## tetragonal Hf2CoIr2CuGa2 in No. 115
r2SCAN meta-GGA results
field gradient's asymmetry (Hf): 0.95
quadrupole coupling size (Hf): 191 MHz
field gradient Vzz (Co): 0.15 ×10²¹ V/m²
field gradient's asymmetry (Co): 0.00

## SrMn4F12 in Im-3m
r2SCAN+U results
field gradient's asymmetry (F): 0.27

## tetragonal HfIrPdGa in No. 119
r2SCAN meta-GGA results
field gradient's asymmetry (Hf): 0.00
field gradient's asymmetry (Pd): 0.00

## tetragonal CoNi2Pt in No. 123
r2SCAN meta-GGA results
field gradient's asymmetry (Co): 0.00
field gradient Vzz (Ni): -1.57 ×10²¹ V/m²
field gradient's asymmetry (Ni): 0.70

## orthorhombic Ti5NbPt6 in No. 65
r2SCAN meta-GGA results
field gradient's asymmetry (Nb): 0.98
quadrupole coupling size (Nb): 11.2 MHz
highest NQR line (Nb): 1.71 MHz

## rhombohedral Y3Ir7B2 in No. 166
r2SCAN meta-GGA results
field gradient's asymmetry (B): 0.00

## Sc3IrPd2 in P4/mmm
r2SCAN meta-GGA results
field gradient's asymmetry (Pd): 0.00

## cubic ZnCr2Te4 in No. 227
r2SCAN+rVV10 results
field gradient's asymmetry (Te): 0.00

## cubic Cu3PS4 in No. 215
r2SCAN meta-GGA results
field gradient's asymmetry (S): 0.00
quadrupole coupling size (S): 31.3 MHz
highest NQR line (S): 15.7 MHz

## tetragonal BaIrB in No. 129
r2SCAN+rVV10 results
field gradient's asymmetry (Ba): 0.00
field gradient Vzz (B): 0.97 ×10²¹ V/m²
field gradient's asymmetry (B): 0.00